Calculations on Ti2CdN [P4/nmm, no. 129] with a learned potential, on a structure that the potential relaxed and DFT didn't yield an equilibrium volume V0 from ML force field relaxation only (no DFT relaxation) of 14.04 Å^3/atom, an E_f (MLIP energy and geometry, not DFT-relaxed) of -0.961 eV per atom and an energy relative to competing phases from a machine-learning potential, on a geometry optimized with the potential but not with DFT of 67 meV per atom.
Calculations on Cr2O3(0001) on a hexagonal CdS(0001)A substrate with r2SCAN+rVV10 with HSE06 band edges yield a valence band offset Ev(film) − Ev(substrate) of -0.60 eV and a conduction band offset Ec(film) − Ec(substrate) of 1.75 eV.
Calculations on WPtAg [P4/nmm, no. 129] (under biaxial strain of -1.2% in the (001) plane) with HSE06 yield a lowest zone-center optical phonon frequency (negative if imaginary) of 43.55 cm⁻¹.
With r2SCAN, we obtain for Th2N2Te [P42/nmc, no. 137] a magnetic moment per atom of 0.0 μB per atom.
Calculations on a platinum interstitial defect in cubic Y2O3 [Ia-3, no. 206] with DD-RSH-CAM (remark: further charges may be stable) yield an Ec − ε(−2/−3) of 0.30 eV.
With r2SCAN, we obtain for BaSr2Si3O9 [P-1] a bulk-to-shear modulus ratio of 1.95, a longitudinal sound velocity of 5.52 km s⁻¹, a transverse elastic wave velocity vt of 3.05 km s⁻¹, an average acoustic velocity of 3.40 km s⁻¹, a Debye temperature of 415 K and an amorphous limit of the lattice thermal conductivity of 1.1 W/mK.
With r2SCAN, we obtain for Sr2Cu(BO3)2 [P21/c, no. 14] a magnetic moment per atom of 0.1 μB per atom.
Calculations on Ba2Re2O9 [Pnma] (start: r²SCAN) with G0W0 from r2SCAN yield a minimum over k of Ec(k) − Ev(k) in r2SCAN-based G0W0 of 4.75 eV and an Eg,dir − Eg (G0W0 on r2SCAN) of 0.00 eV.
Calculations on In2Se3-tet on CdI2 with r2SCAN+rVV10 with HSE06 band edges (remark: this method failed a lab check: barrier for holes) yield a valence band offset Ev(bottom layer) − Ev(top layer) of -1.167 eV.
With HSE06, we obtain for a (100)-oriented RuIr2Cu2Al4 surface [I-4m2, no. 119] (6.1 Å thick film) a WF of 4.4 eV.
With r2SCAN, we obtain for a (11-20)-oriented Li2Nb2Se3S surface [P3m1, no. 156] (5.2 Å thick film) a surface electron affinity χ of 4.5 eV.
Calculations on Li2B3O4F3 [P212121, no. 19] with r2SCAN yield a highest lattice vibrational frequency of 1492 cm⁻¹, a ⟨ωph⟩ of 574 cm⁻¹, a Debye temperature from the mean lattice vibrational frequency of 1101 K, a largest phonon DOS gap of 112 cm⁻¹, a zero-point vibrational energy (ZPVE) of 106.7 meV per atom and a specific heat cv at 298 K of 1.04 J/g·K.
Calculations on La7Nb3W4O30 [P-1, no. 2] with r2SCAN shifted to the HSE06 gap yield a n∞ of 2.17, a clamped-ion dielectric permittivity ε(∞) of 4.70, an index of refraction n for 589 nm light of 2.22, a zero-frequency electronic birefringence Δn(0) of 0.136, a birefringence value (Δn) at λ = 589 nm of 0.149 and an Abbe number Vd of 30.
Calculations on La2CF2 [P-3m1, no. 164] with rMGGAC (remark: doubtful) yield a hole effective mass (harmonic mean over directions) of 3.791 m₀.
Calculations on RbMnICl6 [Cm, no. 8] with r2SCAN+U+rVV10 yield a magnetic moment per atom of 0.3 μB per atom.
With r2SCAN, we obtain for Ba4CuO5 [I4/m, no. 87] (lattice fixed to that of Ca4CuO5) a calculated Eg of 1.2 eV.